DFT results

HSE06 run on Cu2 In1 (Fd-3m, no. 227) finished: lowest q = 0 optical phonon frequency ν_opt (minus sign if imaginary) = 64.94 cm⁻¹
r2SCAN run on Al2 Ni9 Sn1 (P4/mmm, no. 123) finished: Fermi-level density of states g(E_F) in the presence of SOC = 0.59 per eV per atom
r2SCAN run on Fe2P-type dinickel phosphide finished: square root of the c-axis mean-square displacement (MSD) of Ni at 298 K = 0.084 Å, rms vibrational amplitude of nickel in a direction perpendicular to c at 298 K = 0.098 Å, square root of the c-axis mean-square displacement (MSD) of P at 298 K = 0.079 Å, rms vibrational amplitude of phosphorus in a direction perpendicular to c at 298 K = 0.072 Å
HSE06 run on S1 Ti2 (P63/mmc, no. 194) (remark: without LO-TO splitting) finished: top zone-centre optical mode = 372 cm⁻¹
HSE06 with r²SCAN's spin-orbit shift run on Sb2Te2Se on MoS2 finished: calculated bandgap of the bottom layer = 2.074 eV, calculated bandgap of the top layer = 0.762 eV
r2SCAN run on Cr1 In3 Mg2 S8 (R-3m, no. 166) finished: mean Cr spin moment together with the spin it induces in its surroundings = 3 Bohr magnetons
r²SCAN+U run on Co1 Ge1 In2 O6 (R3, no. 146), T/K = 300 finished: ω at 50% κ_ph accumulation = 61 cm⁻¹, ω at 90% κ_ph accumulation = 146 cm⁻¹
r2SCAN run on Ge2 Ir1 La1 Rh1 (P4/nmm, no. 129) finished: Ir 5d orbital occupancy per atom = 8.1, occupied Ir 5d band center relative to the Fermi level = -2.89 eV, Ge 4s orbital occupancy per atom = 1.4, occupied Ge 4s band center relative to the Fermi level = -9.21 eV, Ge 4p orbital occupancy per atom = 2.7, occupied Ge 4p band center relative to the Fermi level = -3.66 eV